{"formula": "Cs2MgSn", "sg": "Cmcm", "xc": "DFT-r2SCAN", "me* (DOS) [m_e]": 0.53, "effective DOS Nc (T = 300 K) [cm⁻³]": 9.8e+18, "E_CB2 − E_CB1 [eV]": 0.10, "hole mass [m_e]": 2.3, "hole DOS effective mass [m_e]": 3.1, "effective DOS Nv (T = 300 K) [cm⁻³]": 1.3e+20}
{"formula": "ordered Ba₀.₂₅Sr₀.₇₅BiO₃", "sg": "P1, No. 1", "xc": "DFT-r2SCAN", "me* (DOS) [m_e]": 0.41, "effective DOS Nc (T = 300 K) [cm⁻³]": 6.7e+18, "E_CB2 − E_CB1 [eV]": 0.08, "hole mass [m_e]": 1.1, "hole DOS effective mass [m_e]": 3.0, "effective DOS Nv (T = 300 K) [cm⁻³]": 1.3e+20}